DFT results

tetragonal CuPN2(101)/cubic CdSe(110) heterojunction
functional: r2SCAN+rVV10 with HSE06 band edges
valence offset (film less substrate): -0.19 eV
conduction offset (film less substrate): 1.71 eV

rhombohedral RbSmSe2(10-14)/monoclinic SrGa4O7(001) heterojunction
functional: r2SCAN+rVV10 with HSE06 band edges
remark: 4f levels left out
valence offset (film less substrate): 2.07 eV
conduction offset (film less substrate): 0.21 eV

tetragonal Zn3P2(100)/rhombohedral BaTiO3(11-20) heterojunction
functional: r2SCAN+rVV10 with HSE06 band edges
valence offset (film less substrate): 3.16 eV
conduction offset (film less substrate): 0.67 eV

cubic Na2S(110)/cubic CdTe(110) heterojunction
functional: r2SCAN+rVV10 with HSE06 band edges
valence offset (film less substrate): -1.69 eV
conduction offset (film less substrate): 0.600 eV

C2/c BiVO4(010) on Cmcm Gd3NbO7(010)
functional: r2SCAN+rVV10 with HSE06 band edges
remark: 4f levels left out
valence offset (film less substrate): -0.736 eV
conduction offset (film less substrate): -1.86 eV

orthorhombic LaYO3(110)/6H SiC(0001)A heterojunction, fit 2
functional: r2SCAN+rVV10 with HSE06 band edges
valence offset (film less substrate): -1.96 eV
conduction offset (film less substrate): 1.49 eV

tetragonal BaHBr(001)/tetragonal ZrSiO4(110) heterojunction
functional: r2SCAN+rVV10 with HSE06 band edges
valence offset (film less substrate): 2.48 eV
conduction offset (film less substrate): 0.0665 eV

rhombohedral CuCrO2(1-102)/tetragonal PrOCl(001) heterojunction
functional: r2SCAN+rVV10 with HSE06 band edges
remark: 4f levels left out
valence offset (film less substrate): 2.39 eV
conduction offset (film less substrate): -0.24 eV

tetragonal SrZnF4(101)/orthorhombic MgB4(001) heterojunction
functional: r2SCAN+rVV10 with HSE06 band edges
valence offset (film less substrate): -5.53 eV
conduction offset (film less substrate): 1.45 eV

tetragonal MgF2(110)/monoclinic SrGeO3(10-1) heterojunction
functional: r2SCAN+rVV10 with HSE06 band edges
valence offset (film less substrate): -2.65 eV
conduction offset (film less substrate): 1.71 eV

SiO2(001) (P41212)/rhombohedral MgCN2(01-12) heterojunction
functional: r2SCAN+rVV10 with HSE06 band edges
valence offset (film less substrate): -1.69 eV
conduction offset (film less substrate): 0.843 eV

Cmcm MgTi2O5(001) on I-43d Sc4C3(110)
functional: r2SCAN+rVV10 with HSE06 band edges
valence offset (film less substrate): -4.23 eV
conduction offset (film less substrate): -0.74 eV

tetragonal Si3Ge(112) [diamond structure (110)]/tetragonal InGaP2(112) [zincblende (110)] heterojunction
functional: r2SCAN+rVV10 with dielectric-dependent hybrid r2SCAN band edges
remark: not checked against measurements
valence offset (film less substrate): 0.44 eV
conduction offset (film less substrate): -0.66 eV

F-43m ZnSe(110) on Fm-3m Ba2MgWO6(100), fit 3
functional: r2SCAN+rVV10 with HSE06 band edges
valence offset (film less substrate): 0.893 eV
conduction offset (film less substrate): -1.05 eV

rhombohedral TeO3(11-20)/cubic CdS(110) heterojunction
functional: r2SCAN+rVV10 with HSE06 band edges
valence offset (film less substrate): -1.91 eV
conduction offset (film less substrate): -0.87 eV

tetragonal PbClF(001)/orthorhombic SrZrO3(010) heterojunction
functional: r2SCAN+rVV10 with HSE06 band edges
valence offset (film less substrate): -1.24 eV

hexagonal SrAgP(10-12)/tetragonal CdGeAs2(110) heterojunction
functional: r2SCAN+rVV10 with HSE06 band edges
valence offset (film less substrate): 0.23 eV
conduction offset (film less substrate): 0.71 eV

tetragonal BiOF(001)/tetragonal Li2CN2(101) heterojunction
functional: r2SCAN+rVV10 with HSE06 band edges
valence offset (film less substrate): -2.15 eV
conduction offset (film less substrate): -2.87 eV

tetragonal SnO2(100)/cubic ScN(100) heterojunction
functional: r2SCAN+rVV10 with HSE06 band edges
valence offset (film less substrate): -2.60 eV
conduction offset (film less substrate): -0.67 eV

Fm-3m LaP(100) on Fm-3m Na2Te(111)
functional: r2SCAN+rVV10 with HSE06 band edges
valence offset (film less substrate): 1.06 eV
conduction offset (film less substrate): -1.58 eV

hexagonal ZnO(11-20)/tetragonal BaCu2O2(100) heterojunction
functional: r2SCAN+rVV10 with HSE06 band edges
valence offset (film less substrate): -0.94 eV
conduction offset (film less substrate): -1.00 eV

cubic PbS(100)/monoclinic Lu2Si2O7(110) heterojunction
functional: r2SCAN+rVV10 with HSE06 band edges
valence offset (film less substrate): 3.14 eV

hexagonal BeO(10-10)/orthorhombic AlInN2(110) [wurtzite (10-10)] heterojunction
functional: r2SCAN+rVV10 with HSE06 band edges
valence offset (film less substrate): -2.72 eV
conduction offset (film less substrate): 4.36 eV

orthorhombic AgCu2PS4(110)/4H SiC(10-10) heterojunction
functional: r2SCAN+rVV10 with HSE06 band edges
valence offset (film less substrate): 0.323 eV
conduction offset (film less substrate): -0.324 eV